First-principles data

Compound	Space group	Functional	D$_{calc}$ [g/cm³]	Energy above the convex hull of competing phases [meV atom⁻¹]	E$_{coh}$ per atom [eV atom⁻¹]	Fermi-level density of states [per eV per atom]
Na$_{4}$Mg$_{3}$Te (sodium magnesium telluride)	P321, No. 150	r²SCAN	1.77	193	1.69	0.26
TiVNi$_{2}$Ga$_{2}$ intermetallic	P6$_{3}$/mmc, No. 194	PBE	7.27	35	4.64	0.80